Formula	Space group	Functional	Result
Zn3Al	R-3m	MACE-MPA-0 (machine-learned potential)	unit-cell volume (hexagonal axes, Z = 3) 186.9 Å³
TaMo3SSe7	Pm	r2SCAN+D3(BJ)	unit-cell volume 245.8 Å³; number of atoms in the cell 12
LaMn2Ge2N	Cmmm	PET-OMat-S (machine-learned potential)	unit-cell volume (12 atoms) 190.3 Å³
Ti6CoAu	I4/mmm	r2SCAN meta-GGA	cell volume V (Z = 2) 254.8 Å³
Co2Ir6Ni	Fmmm	DFT (PBEsol)	conventional cell volume 464.6 Å³; number of atoms in the cell 36
delafossite PdCoO2	R-3m	DFT (PBE)	cell volume V (hexagonal axes) 127.0 Å³; number of atoms in the cell 12
MgIn5O8	F-43m	HISS	unit cell volume (Z = 4) 741.8 Å³
BaTl2Se4	Cccm	HSE06 hybrid DFT	unit cell volume 922.8 Å³; number of atoms in the cell 28
Sc2NiAs2	P6_3mc	r2SCAN meta-GGA	unit-cell volume (10 atoms) 175.2 Å³
Pb4SeS2	C2/m	r2SCAN meta-GGA	unit cell volume (28 atoms) 791.0 Å³; volume per atom 28.25 Å³
CrSn	R3	r2SCAN meta-GGA	volume of the unit cell (hexagonal axes, 24 atoms) 473.3 Å³
BaZr3Se6	P2_1/m	r2SCAN+rVV10	volume of the conventional unit cell 512.0 Å³; number of atoms in the cell 20